First-principles data

Task: estimate the PBEsol result for Mg₄HgS₅ (I4̄m2).
Answer: θD from elastic constants 270.7 K

Q: What does HSE06 give for Zn₂ScGe (P4/mmm)?
A: The θD from elastic constants is 399.4 K.

Task: estimate the BEEF-vdW result for ZnAgHfMg (F4̄3m).
Answer: θD from elastic constants 266.2 K

Q: What does PBEsol give for RbBrCl2 (R-3m)?
A: The θD from elastic constants is 147.6 K.

Task: estimate the PBEsol result for AuPd₆Sb₂ (C2/m).
Answer: θD from elastic constants 189.0 K

Q: What does PBEsol give for HgGe₂ZnTe₄ (C2/m)?
A: The θD from elastic constants is 193.8 K.

Q: What does LDA give for LiO₂Cl (Cmcm) (remark: doubtful: it relaxed to a cell whose proportions differ from the given one's by over 8%)?
A: The θD from elastic constants is 394.4 K.

Q: What does PBEsol give for SnTiSr₄O₈ (C2/m)?
A: The θD from elastic constants is 480.0 K.

Q: What does PBEsol give for GaInYN₃ (P2₁)?
A: The θD from elastic constants is 382.9 K.

Task: estimate the PBEsol result for VSrO₃ (P2₁/m).
Answer: θD from elastic constants 416.8 K

Q: What does PBEsol give for GaZnPdRu (F4̄3m)?
A: The θD from elastic constants is 400.2 K.

Q: What does PBEsol give for GaMnMg₂N₄ (Pmn2₁)?
A: The θD from elastic constants is 566.1 K.

Task: estimate the PBEsol result for Al₂YLaO₆ (P4/mmm) (superlattice with 1/1 periodicity).
Answer: θD from elastic constants 732.0 K

Q: What does PBEsol give for HgCd₅S₄Te₂ (P1)?
A: The θD from elastic constants is 184.9 K.

Q: What does HISS give for ZnRh₂Mo (P4/mmm)?
A: The θD from elastic constants is 464.2 K.

Task: estimate the PBEsol result for SnNb₂ (I4/mmm).
Answer: θD from elastic constants 385.3 K